YIG (Y3Fe5O12): theory against experiment

### Longitudinal speed of sound
| source | value | notes |
|---|---|---|
| r²SCAN+U | 7.2 km/s | calculated |
| PBE+D3 | 6.8 km/s | calculated |
| r²SCAN+D4 | 7.17 km/s | calculated |
| revPBE | 6.63 km/s | calculated |
| BLYP | 6.7 km/s | calculated |
| DFT-PBEsol | 6.86 km/s | calculated |
| PBE+U | 6.87 km/s | calculated |
| r²SCAN+rVV10 | 7.18 km/s | calculated |
| r²SCAN+D3 | 7.17 km/s | calculated |
| DFT (LDA) | 6.95 km/s | calculated |
| RPBE | 6.6 km/s | calculated |
| DFT-r2SCAN | 7.14 km/s | calculated |
| revPBE+D3 | 6.75 km/s | calculated |
| DFT-PBE | 6.75 km/s | calculated |
| measured | 7.2 km/s | garnet |
| measured | 7.29 km/s | garnet, 293 K |
| measured | 7.193 km/s | garnet, 293 K, Hill average of single-crystal elastic constants, ultrasonic pulse |

### Bulk modulus
| source | value | notes |
|---|---|---|
| DFT-r2SCAN | 165 GPa | calculated |
| DFT-HSE06 | 164 GPa | calculated |
| RPBE | 133 GPa | calculated |
| PBE+D3 | 152 GPa | calculated |
| r²SCAN+rVV10 | 170 GPa | calculated |
| r²SCAN+D3 | 168 GPa | calculated |
| DFT-PBE | 146 GPa | calculated |
| HSE06+D3 | 173 GPa | calculated |
| DFT-PBEsol | 160 GPa | calculated |
| r²SCAN0 | 176 GPa | calculated |
| PBE0 | 165 GPa | calculated |
| revPBE+D3 | 148 GPa | calculated |
| DFT (LDA) | 172 GPa | calculated |
| revPBE | 136 GPa | calculated |
| measured | 163.97 GPa | garnet, cubic, 293 K, adiabatic, from single-crystal elastic constants, ultrasonic pulse |
| measured | 163.1 GPa | garnet, single crystal, 298 K, from single-crystal stiffnesses |

### Poisson's ratio
| source | value | notes |
|---|---|---|
| B3LYP | 0.289 | calculated |
| HSE06+D3 | 0.298 | calculated |
| r²SCANh | 0.298 | calculated |
| BLYP | 0.297 | calculated |
| DFT-HSE06 | 0.293 | calculated |
| PBE0 | 0.294 | calculated |
| DFT (LDA) | 0.317 | calculated |
| r²SCAN+rVV10 | 0.306 | calculated |
| DFT-PBE | 0.304 | calculated |
| DFT-PBEsol | 0.312 | calculated |
| r²SCAN0 | 0.294 | calculated |
| PBE+U | 0.298 | calculated |
| PBE+D3 | 0.308 | calculated |
| DFT-r2SCAN | 0.302 | calculated |
| measured | 0.294 | garnet, cubic, 293 K, Hill average of single-crystal constants, ultrasonic pulse |

### Transverse speed of sound
| source | value | notes |
|---|---|---|
| BLYP | 3.6 km/s | calculated |
| r²SCAN+D4 | 3.81 km/s | calculated |
| r²SCAN+rVV10 | 3.8 km/s | calculated |
| RPBE | 3.54 km/s | calculated |
| r²SCAN+D3 | 3.81 km/s | calculated |
| revPBE+D3 | 3.57 km/s | calculated |
| DFT-PBEsol | 3.58 km/s | calculated |
| DFT-r2SCAN | 3.8 km/s | calculated |
| revPBE | 3.55 km/s | calculated |
| r²SCAN+U | 3.85 km/s | calculated |
| PBE+D3 | 3.58 km/s | calculated |
| DFT-PBE | 3.58 km/s | calculated |
| PBE+U | 3.68 km/s | calculated |
| DFT (LDA) | 3.6 km/s | calculated |
| measured | 3.886 km/s | garnet, cubic, 293 K, Hill average of single-crystal constants, ultrasonic pulse |
| measured | 3.87 km/s | garnet, single crystal |

### Lattice constant a
| source | value | notes |
|---|---|---|
| DFT-PBEsol | 12.24 Å | calculated |
| RPBE | 12.55 Å | calculated |
| DFT-HSE06 | 12.37 Å | calculated |
| DFT-PBE | 12.41 Å | calculated |
| DFT-r2SCAN | 12.41 Å | calculated |
| revPBE | 12.51 Å | calculated |
| DFT (LDA) | 12.09 Å | calculated |
| PBE+U | 12.49 Å | calculated |
| r²SCAN+D4 | 12.32 Å | calculated |
| PBE+D3 | 12.34 Å | calculated |
| BEEF-vdW | 12.48 Å | calculated |
| revPBE+D3 | 12.37 Å | calculated |
| r²SCAN+D3 | 12.32 Å | calculated |
| PBE0 | 12.37 Å | calculated |
| measured | 12.37 Å | garnet |
| measured | 12.38 Å | garnet, 298 K |

### Net moment
| source | value | notes |
|---|---|---|
| rev-vdW-DF2 | 0.25 μB/atom | calculated |
| DFT (LDA) | 0.25 μB/atom | calculated |
| BLYP | 0.25 μB/atom | calculated |
| DFT-PBEsol | 0.25 μB/atom | calculated |
| revPBE | 0.25 μB/atom | calculated |
| r²SCAN0 | 0.25 μB/atom | calculated |
| DFT-HSE06 | 0.25 μB/atom | calculated |
| DFT-PBE | 0.25 μB/atom | calculated |
| DFT-r2SCAN | 0.25 μB/atom | calculated |
| BEEF-vdW | 0.25 μB/atom | calculated |
| B3LYP | 0.25 μB/atom | calculated |
| r²SCAN+rVV10 | 0.25 μB/atom | calculated |
| PBE0 | 0.25 μB/atom | calculated |
| HSEsol | 0.25 μB/atom | calculated |
| measured | 0.25 μB | saturation moment per atom, garnet, 0 K |
| measured | 0.251 μB | saturation moment per atom, garnet |
| measured | 0.248 μB | saturation moment per atom, garnet, 0 K |
| measured | 0.242 μB | saturation moment per atom, garnet, 0 K, ponderomotive |